Simulation summary

With GGA-PBEsol, we obtain for the strontium magnesium silicide SrMg2Si2 in P-3m1 a unit cell volume (5 atoms) of 126.8 Å³ and a volume per atom of 25.36 Å³. With PET-MAD-S 1.6 (machine-learned potential), we obtain for the francium potassium copper antimonide FrK2Cu3Sb2 in R-3m a unit cell volume (hexagonal axes) of 738.6 Å³, a number of atoms in the cell of 24 and a volume per atom of 30.77 Å³. With r2SCAN+rVV10, we obtain for SnGe4SSe4 in R3m a unit cell volume (hexagonal axes) of 698.8 Å³ and a number of formula units Z of 3. Calculations on Hf3GaN in Cmcm with r2SCAN meta-GGA yield a unit cell volume (Z = 4) of 325.8 Å³ and a volume per atom of 16.29 Å³. With r2SCAN meta-GGA, we obtain for Heusler Pd2ZrAl in Fm-3m a unit cell volume (16 atoms) of 265.0 Å³ and a volume per atom of 16.56 Å³. With PET-OMat-S (machine-learned potential), we obtain for TiMo2Si3Ge3 in C2 a unit cell volume of 263.0 Å³ and a number of formula units Z of 2. With MACE-MPA-0 (machine-learned potential), we obtain for K2S in Fm-3m a unit cell volume (12 atoms) of 419.0 Å³. With DFT-LDA, we obtain for HfCo2Ni2Ga3 in P-4m2 a unit cell volume of 98.02 Å³ and a number of atoms in the cell of 8. With r2SCAN+rVV10, we obtain for Ca2SBr2 in R-3m a unit cell volume (hexagonal axes, 15 atoms) of 420.8 Å³. Calculations on the beryllium cadmium zinc telluride BeCd2ZnTe4 in R3m with BEEF-vdW yield a unit cell volume (hexagonal axes) of 760.9 Å³ and a number of atoms in the cell of 24. Calculations on Mg7Ni8Al3 in C2/m with GGA-PBE yield a unit cell volume of 521.3 Å³, a number of formula units Z of 2 and a volume per atom of 14.48 Å³. With GGA-PBE, we obtain for TiVGeSi3 in C2 a unit cell volume of 167.3 Å³ and a number of atoms in the cell of 12.